Calculated properties

formula	space group	functional	mean distance from the V site to its 6 nearest neighbours [Å]
HfV$_{2}$N$_{3}$	P2$_{1}$/m, #11	PBEsol	2.104
VPtS$_{2}$Se$_{2}$	Pm, #6	rev-vdW-DF2	2.449